First-principles data

Crystal	Space group	Functional	Remark	Result
In$_{15}$IrO$_{24}$	C2, No. 5	HSE06	-	cell volume (Z = 2) 1033 Å³
MgTaRh$_2$	Fm-3m, No. 225	r²SCAN	-	conventional cell volume 243.7 Å³; number of formula units Z 4; volume per atom 15.23 Å³
C3BrN	P21/m	LDA	doubtful: it relaxed to a cell whose proportions differ from the given one's by over 8%	unit cell volume 166.2 Å³; number of formula units Z 2; volume per atom 16.62 Å³
PdSn	P6$_3$/mmc, No. 194	SCAN	-	unit-cell volume (Z = 2) 79.62 Å³